Computed values

According to r2SCAN, Tm5Si2Sb2 in Cmce has an elastic constant (C44) of 34.3 GPa, an elastic constant (C55) of 51.7 GPa and an elastic constant (C66) of 27.6 GPa.
According to r2SCAN+rVV10, C16H18N2O9 in P1 has an elastic constant (C44) of 11.6 GPa, an elastic constant (C55) of 3.7 GPa, an elastic constant (C66) of 9.0 GPa, an elastic constant (C14) of -0.2 GPa, an elastic constant (C15) of 0.8 GPa and an elastic constant (C16) of -0.6 GPa.
At the r2SCAN+rVV10 level, (C4H10O2N)Cl·H2O in P1, No. 1 shows an elastic constant (C24) of -2.5 GPa, an elastic constant (C25) of 0.6 GPa, an elastic constant (C26) of 0.2 GPa, an elastic constant (C34) of -0.8 GPa, an elastic constant (C35) of 0.2 GPa and an elastic constant (C36) of -3.5 GPa.
According to r2SCAN, hexagonal terbium(III) oxide has an elastic constant (C11) of 267 GPa, an elastic constant (C12) of 153 GPa, an elastic constant (C13) of 104 GPa, an elastic constant (C33) of 182 GPa, an elastic constant (C44) of 87.9 GPa and an elastic constant (C14) of 50.1 GPa.
At the r2SCAN level, Mg4Ag3 in I4/mmm shows an elastic constant (C11) of 83.3 GPa, an elastic constant (C12) of 56.9 GPa, an elastic constant (C13) of 53.5 GPa, an elastic constant (C33) of 75.0 GPa, an elastic constant (C44) of 54.7 GPa and an elastic constant (C66) of 54.8 GPa.
At the r2SCAN+U level, MgFeP4O12 in C2/c, No. 15 shows an elastic constant (C46) of -6.7 GPa.
At the r2SCAN+rVV10 level, C13H15O4P in P21 shows an elastic constant (C11) of 16.6 GPa, an elastic constant (C12) of 11.7 GPa, an elastic constant (C13) of 14.8 GPa, an elastic constant (C22) of 18.1 GPa, an elastic constant (C23) of 11.3 GPa and an elastic constant (C33) of 35.3 GPa.
At the r2SCAN+U level, CoGa2TeO8 in Cmmm, No. 65 shows an elastic constant (C44) of 104 GPa, an elastic constant (C55) of 130 GPa and an elastic constant (C66) of 47.0 GPa.